At the r2SCAN+rVV10 level, NiTiTe₂ [Cmce, No. 64] shows an unscreened Drude plasma energy of 1.83 eV, a minimum Drude plasma frequency over polarization directions of 0.93 eV, a lowest plasmon energy of 17.77 eV, an α_s (opaque sample) of 57 %, a luminous transmittance of a 10 nm thick film of 34 % and a hyperbolic bandwidth of 0.00 eV.
According to DFT-r2SCAN, Ba₂BiRuO₆ [Fm3̄m, No. 225] (remark: has imaginary modes; without LO-TO splitting) has a highest phonon wavenumber at q = 0 (without LO–TO splitting) of 706 cm-1.
At the DFT-r2SCAN level, SrTeO₃ [P2₁/c, No. 14] (T/K = 600) shows an intragrain lattice thermal conductivity along a for a grain size of 100 nm of 0.84 W/m-K, an intragrain lattice thermal conductivity along b for a grain size of 100 nm of 1.2 W/m-K and an intragrain lattice thermal conductivity along c for a grain size of 100 nm of 1.1 W/m-K.
At the DFT-HSE06 level, Ta₂NbPt [P4/mmm, No. 123] shows a lowest optical-branch frequency at the BZ center (negative for an imaginary mode) of 67.61 cm-1.
According to DFT-r2SCAN, La₃PtCu (0 1 0) [C2/m, No. 12] (4.0 Å thin film) has an avg. NN distance r_NN of 2.742 Å, a film thickness (nucleus to nucleus) of 3.003 Å and a shortest interatomic contact of 2.511 Å.
According to DFT-r2SCAN, Zr₂Zn₂Sn [Pmmm, No. 47] has a theoretical energy band gap of 0.00 eV.
At the r2SCAN+rVV10 level, Ba₂BiTe [Cmcm, No. 63] shows a theoretical E_g (with SOC) of 0.00 eV.
According to PET-OMat-S (machine-learned potential), Pt₃Ni₂Al [Cmmm, No. 65] has a lowest optical-branch frequency at the BZ center (negative for an imaginary mode) of 57.16 cm-1.
According to DFT-r2SCAN, BaCuV₂O₇ [Pnma, No. 62] (T/K = 300) has a median heat-carrier MFP of 16 nm, a median velocity of the phonons responsible for heat conduction of 2.4 km/s and a median relaxation time of heat-carrying phonons of 6.2 ps.
According to r2SCAN with HSE06 band edges, La replacing Sr (La(Sr)) in SrTaF₇ [P2₁/m, No. 11] (remark: further charges may be stable; Its formation energy is below zero at every Fermi level, so either the crystal takes up this defect in bulk, or a competing phase that would limit it isn't listed) has a zero-phonon line for hole capture in charge state 0 of 6.02 eV, a d_FC (hole capture, initial charge state 0) of 1.30 eV, a mean phonon energy E_ph for capture of a hole by the 0 charge state of 66 meV, a Huang–Rhys factor (lower bound) for hole capture in the 0 charge state of 19.7, a classical barrier for nonradiative hole capture in charge state 0 of 4.27 eV and a vertical emission energy for radiative hole capture by the 0 state of 4.72 eV.
According to DFT-r2SCAN, LuBi₃O₆ (213̄4) [R3̄, No. 148] (O-terminated, with O and Bi₂O beneath, from the bulk band edges) has a surface ionization potential (IP) of 4.70 eV.
According to DFT-r2SCAN, Ca₃Ga₃SbSi₂O₁₄ [P321, No. 150] has an absolute value of eQV_zz/h at the gallium nucleus of 24.0 MHz, a highest pure quadrupole resonance frequency of gallium of 12.2 MHz, a Sb-site V_zz of -3.75 ×10²¹ V/m², a (V_xx − V_yy)/V_zz at the Sb site of 0.00, an absolute value of eQV_zz/h at the antimony nucleus of 49.2 MHz and a highest pure quadrupole resonance frequency of antimony of 14.8 MHz.